compound  space group  system  method  binding energy of the first direct exciton [eV]  excitation energy of the lowest-lying bright excitonic state [eV]  BSE refractive index at 589 nm
mercury(II) molybdate  C2/c  +1.2% biaxial strain in the (100) plane  HSE06+BSE  0.671  3.420  2.362